DFT results

Crystal; Symmetry; Case; Functional; Remark; Result; measured
magnesium telluride; P4₂/mnm; -; DFT (LDA); -; static dielectric constant 8; MgTe (β, wurtzite, P63mc): static permittivity 6.1
FeGa₂Se₃S; P1; -; DFT (r2SCAN); -; mean spins with what they induce (Fe) 4 μB; -
I41/amd Sn(110) on P3121 IrGe4(0001); -; -; r²SCAN+rVV10; -; "work of separation 1.98 J/m²; shortest distance across 2.67 Å; contact potential -0.11 eV"; -
Fe-Ga compound FeGa₄; P4/mmm; -; DFT-PBEsol; -; volume 16 Å³ per atom; -
FrCo₃O₆ (francium cobalt oxide); C2/m; -; r²SCAN+U; -; magnetic moment 0.0 μB per atom; -
TlAgSe; Pnma; holes; r²SCAN+SOC; The undoped crystal's own electrons and holes change the coefficient by 10 μV/K or more up to 10¹⁸ per cm³ at 600 K and up to 10¹⁹ at 900 K, and the second set's often at heavier doping and lower temperature too. Those values, of which some even have their sign reversed, hang on the gap, and on giving electrons and holes the same relaxation time. r2SCAN usually makes a gap too narrow. HSE06 gives these bands a gap of 0.99 eV; "highest power factor over relaxation time (300 K) 17 ×10¹⁰ W/(m K² s); highest power factor over relaxation time (600 K) 48 ×10¹⁰ W/(m K² s); highest power factor over relaxation time (900 K) 77 ×10¹⁰ W/(m K² s)"; -
La₂GeI₂; P3̄m1; isolated sheet, 1L; r²SCAN+D3(BJ); -; cleavage energy 0.2 J/m²; -
SrBi₂O₆ (strontium bismuth oxide); P3̄1m; -; r²SCAN+rVV10; -; formation energy -1.5 eV per atom; -
BeZnGe2As4; I-4; holes; HSE06+SOC; -; "highest power factor over relaxation time (with a coefficient of at least 100 microvolt per K, 300 K) 6.2 ×10¹⁰ W/(m K² s); highest power factor over relaxation time (with a coefficient of at least 100 microvolt per K, 600 K) 27 ×10¹⁰ W/(m K² s); highest power factor over relaxation time (with a coefficient of at least 100 microvolt per K, 900 K) 57 ×10¹⁰ W/(m K² s)"; -
C4H6CdClN3O3S; P-1; -; r²SCAN+rVV10; -; mean Bader basin volume (Cl) 30.3 Å³; -
Sr₃Ce₂HfAs₆ (strontium cerium hafnium arsenide); C2/m; -; r²SCAN+rVV10; -; "hole mass (along b) 0.79 m_e; hole mass (along a) 0.79 m_e; hole mass (normal to the ab plane) 1.3 m_e"; -
CoSnAs (cobalt tin arsenide); Pmn2₁; -; DFT (r2SCAN); -; theoretical band gap 0.0 eV; -
K₂Zn₃AlF₁₂ (potassium zinc aluminum fluoride); R3̄m; -; hybrid DFT (HSE06); -; theoretical gap of one spin 7.51 eV; -
K₇Ba₅Cu₇O₁₂ (potassium barium copper oxide); Amm2; -; r²SCAN+U; -; volume 20 Å³ per atom; -
Sc-Zr-Ni compound Sc₄ZrNi; P4/mmm; -; DFT (r2SCAN); -; states at the Fermi level 1.15 per eV per atom; -
carbon; Fd3̄m; S_{C}-Cᵢ associate; hybrid DFT (HSE06); shallow levels aren't counted; highest stable charge 2 e; -
Ni-Pt-Cu compound Ni₂Pt₈Cu; C2/m; -; DFT (r2SCAN); -; "sizes of spin moments (with spin-orbit coupling, Ni) 1.04 μB; sizes of spin moments (with spin-orbit coupling, Pt) 0.20 μB; net spin moment (with spin-orbit coupling) 3.51 μB per formula unit"; -
MgCu2-type lanthanum dialuminide; -; isolated Sn impurity; DFT (r2SCAN); "it replaces Al; with a chemical potential of -0.69 eV for the replaced atom"; heat of solution from its element -0.83 eV; -
CoZrSbO₆; P4₂nm; -; r²SCAN+U; -; "rms displacement along one axis at 298 K (Co) 0.066 Å; rms displacement along one axis at 298 K (Zr) 0.066 Å; rms displacement along one axis at 298 K (Sb) 0.054 Å; rms displacement along one axis at 298 K (O) 0.075 Å"; -
Pb2ZrTiO6; P4mm; Ti vacancy; r²SCAN with HSE06 band edges; further charges may be stable; "unpaired electrons (charge +4) 0.00; unpaired electrons (charge +1) 1; unpaired electrons (charge 0) 0.00; unpaired electrons (charge -4) 0.00"; -
Fe6Co5Pd; P-3m1; Au substituting for Co (site 3 of 3), 1 in 15; HISS; doubtful: the cells may be in different spin or electronic states, so their differences needn't come from the stated change; "density of states within about 0.4 eV of the Fermi level 0.255 states/eV per atom; spin polarisation near the Fermi level -24.74 %; net spin moment of the cell 87.26 μB; largest spin moment on one atom 3.520 μB"; -
CaVSb3; Pbcm; -; r²SCAN+rVV10; -; "quadrupole coupling size (V) 1.53 MHz; highest NQR line (V) 0.328 MHz"; -
Ni₁₄GeAs; P4/mmm; -; DFT (r2SCAN); -; "mean Bader charge (Ni) 0.00 e; mean Bader charge (Ge) 0.16 e; mean Bader charge (As) -0.18 e"; -
Cu₂SiS₃; Fdd2; at T = 300 K; DFT (r2SCAN); -; "cubic forces at classical thermal displacements percent of harmonic 20; four phonon percent of heat carrying phonons scattering 13"; -
C₁₆H₆O₈Pb₂; C2/m; V_{O} center, Wyckoff position 8j (0.12, 0.13, 0.33); r²SCAN+rVV10 with HSE06 band edges; -; "unpaired electrons (charge +2) 0.00; unpaired electrons (charge +1) 1; unpaired electrons (charge 0) 0.00; unpaired electrons (charge -1) 1"; -
Ni-Ga-Al compound Ni₆Ga₈Al; R3̄; Zn_{Ga} center (6-fold site), on 1 of 16 sublattice sites; DFT (r2SCAN); -; substitution energy 0.4 eV; -
Ba-Pt-Au compound Ba₂PtAu; Fm3̄m; -; DFT (r2SCAN); -; "electrons per atom (filled shells, Ba 5p) 6.0; band centre from the Fermi level (filled shells, Ba 5p) -14.15 eV; electrons per atom (filled shells, Pt 5d) 9.5; band centre from the Fermi level (filled shells, Pt 5d) -2.56 eV; electrons per atom (filled shells, Au 5d) 9.8; band centre from the Fermi level (filled shells, Au 5d) -4.78 eV"; -
SrYAgTe₂S; Cmcm; at T = 300 K; r²SCAN+rVV10; -; "cubic forces at classical thermal displacements percent of harmonic 21; four phonon percent of heat carrying phonons scattering 8; tunnelling percent of conductivity 7"; -
strontium metavanadate; C222; -; DFT (r2SCAN); -; theoretical band gap 3.2 eV; -
Sr-Au-In compound SrAuIn₂; Cmcm; -; DFT (r2SCAN); -; states at Fermi level with spin-orbit coupling 0.32 per eV per atom; -
monoclinic zinc tungstate; -; Oᵢ center; r²SCAN with HSE06 band edges; further charges may be stable; emission width at 300 K (hole capture at charge -2) 0.66 eV; -
YCo₂P₂ (yttrium cobalt phosphide); I4/mmm; -; DFT-PBEsol; -; "density of states within about 0.2 eV of the Fermi level 0.484 states/eV per atom; spin polarisation near the Fermi level 0.08 %; largest spin moment on one atom 0.578 μB; magnetocrystalline anisotropy (positive for an easy axis) 0.063 meV/atom; magnetocrystalline anisotropy per volume (positive for an easy axis) 0.751 MJ/m³; orbital moment of the most magnetic element 0.030 μB"; -